Calculated properties

## Tl2PbZrSe4 in C2/c
r2SCAN+rVV10 results
n-type DOS effective mass: 0.36 m_e
300 K effective density of conduction-band states N_C: 5.4e+18 cm⁻³
gap to the next-higher conduction band: 0.29 eV
hole mass: 0.31 m_e
m*_DOS,h: 0.33 m_e
effective density of states at the valence band edge at 300 K: 4.8e+18 cm⁻³

## C₁₂H₉O₃PSe in R3c
r2SCAN+rVV10 results
n-type DOS effective mass: 6.6 m_e
300 K effective density of conduction-band states N_C: 4.3e+20 cm⁻³
gap to the next-higher conduction band: 0.01 eV
hole mass: 6.3 m_e
m*_DOS,h: 16 m_e
effective density of states at the valence band edge at 300 K: 1.6e+21 cm⁻³

## Cs₂LiNaTe₂ in P-4m2
r2SCAN+rVV10 results
n-type DOS effective mass: 0.69 m_e
300 K effective density of conduction-band states N_C: 1.5e+19 cm⁻³
gap to the next-higher conduction band: 0.05 eV
hole mass: 1.3 m_e
m*_DOS,h: 2.2 m_e
effective density of states at the valence band edge at 300 K: 8.4e+19 cm⁻³

## Cs3AuHF in P21/m
r2SCAN+rVV10 results
n-type DOS effective mass: 1.1 m_e
300 K effective density of conduction-band states N_C: 2.7e+19 cm⁻³
gap to the next-higher conduction band: 0.00 eV
hole mass: 2.5 m_e
m*_DOS,h: 4.9 m_e
effective density of states at the valence band edge at 300 K: 2.7e+20 cm⁻³

## C₆H₇BrO₄ in P-1
r2SCAN+rVV10 results
n-type DOS effective mass: 5.8 m_e
300 K effective density of conduction-band states N_C: 3.5e+20 cm⁻³
gap to the next-higher conduction band: 0.08 eV
hole mass: 7.8 m_e
m*_DOS,h: 8.3 m_e
effective density of states at the valence band edge at 300 K: 6e+20 cm⁻³

## I₆KTl₂U in R3
r2SCAN+U results
n-type DOS effective mass: 3.2 m_e
300 K effective density of conduction-band states N_C: 1.4e+20 cm⁻³
gap to the next-higher conduction band in the same spin channel: 0.00 eV
absolute energy difference between the majority- and minority-spin conduction band edges: 0.39 eV
m*_DOS,h: 10 m_e
effective density of states at the valence band edge at 300 K: 8.1e+20 cm⁻³

## Se₂Zr in P6₃mc
r2SCAN+rVV10 results
n-type DOS effective mass: 4.5 m_e
300 K effective density of conduction-band states N_C: 2.4e+20 cm⁻³
gap to the next-higher conduction band: 0.00 eV
hole mass: 0.56 m_e
m*_DOS,h: 1.9 m_e
effective density of states at the valence band edge at 300 K: 6.4e+19 cm⁻³

## BGaMg₂O₅ in Pbam
r2SCAN meta-GGA results
n-type DOS effective mass: 0.40 m_e
300 K effective density of conduction-band states N_C: 6.4e+18 cm⁻³
gap to the next-higher conduction band: 1.00 eV
hole mass: 3.8 m_e
m*_DOS,h: 6.5 m_e
effective density of states at the valence band edge at 300 K: 4.1e+20 cm⁻³